Al1 Li1 Ni3 O5 [C2/m], transition: Néel; r2SCAN+U linear response; Néel temperature in the mean-field approximation (linear response): 320 K; paramagnetic Curie temperature θ<sub>p</sub> from linear-response theory: -202 K; magnon bandwidth from linear-response theory: 93 meV; spin-wave speed c from linear-response exchange parameters: 31.1 km/s